r2SCAN gives Ga9NAs8 (P31m, #157) (+2.4% (10-10) biaxial strain, out-of-plane dimension fixed) (remark: doubtful: differences from other cells or methods may come from unequal k-meshes, smearings or other settings) a lowest zone-center optical phonon frequency (negative if imaginary) of 60.73 cm-1.

r²SCAN+U gives W2BaO6 (C2/m, #12) a C46 of 20.2 GPa.

HSE06+D3(BJ) gives VZrHfS6 (R3, #146) (constrained to the HfZrVSe6 lattice) a total magnetic moment per atom of 0.11 μ_B/atom.

r2SCAN predicts that Co15Ga16Sn (Fm-3m) (remark: the magnetic order is undecided) has a maximum on-site magnetic moment of 1.10 Bohr magnetons, a μ_0M_s of 0.04 T, a magnitude of the spin polarization at the Fermi level of 3 % and an energy gain of the FM state over the most stable alternative spin configuration of -7 meV per magnetic atom.

r2SCAN gives Cu2AlBS4 (I-4) a volume per atom of 16.1 Å^3/atom.

r2SCAN gives ScAlO3 (R-3) a hole eff. mass (ab plane) of 4.2 m_e and a c-axis hole effective mass of 3.4 m_e.

r2SCAN predicts that MgBa2O3 (C2/c, #15) has an elongation ratio of the Wulff shape of 1.08, a flatness of the Wulff polyhedron of 1.13, a fractional area of the dominant set of symmetry-equivalent faces on the Wulff polyhedron of 25 %, a mean surface energy of the equilibrium morphology of 0.74 J m-2, a formation energy at a particle size of 5 nm of -2.694 eV per atom and an ECS sphericity of 0.921.

HSE06 predicts that the (10-10) surface of HfNi3Zn2 (P-3m1) (3.6 Å film) has a calculated band gap E_g of 0.00 eV.

r²SCAN+D3(BJ)-ATM predicts that the (100) surface of AgCu4Al2 (I4/mmm) (7.5 Å film) has a vacuum work function of 4.08 eV.

r2SCAN gives SnGa3Pt2Sc2 (Cm, #8) an E_form of -0.88 eV per atom.

r2SCAN gives ZnAuPt2 (R-3m, #166) a bulk elastic modulus of 195 GPa.

r2SCAN predicts that YbCaH2Cl2 (P4mm, #99) has an electron DOS effective mass of 0.67 m_e, a CB effective density of states at 300 K of 1.4e+19 cm^-3, a gap to the next-higher conduction band of 1.07 eV and a VB1–VB2 splitting of 0.00 eV.

r2SCAN predicts that Cd3Mg2TeS4 (I-4m2, #119) has a G-modulus of 17 GPa and an elastic modulus of 46 GPa.

r2SCAN predicts that amorphous SiO2 covered by PtTa (remark: a learned potential made the glass) has an effective metal work function of 4.292 eV, a vacuum WF of the gate electrode with the dielectric removed of 4.378 eV and a work per unit area to separate the interface without relaxation of 1.322 J m-2.

Boltzmann equation in r²SCAN+U gives V3NbO8 (Cm, #8) a wave-like tunneling fraction of the lattice thermal conductivity at 300 K from the Boltzmann transport equation with r2SCAN+U of 6.26 % and a mean phonon Γ/ω at 300 K (r2SCAN+U BTE) of 2.12 %.

HSE06 gives Ca2Ti7O16 (R-3) an ε_inf of 5.51, an index of refraction (n) of 2.35, a n_max − n_min of 0.061, a sub-gap reflectivity R of 0.162 and an electronic polarizability of 37.3 Å³ per formula unit.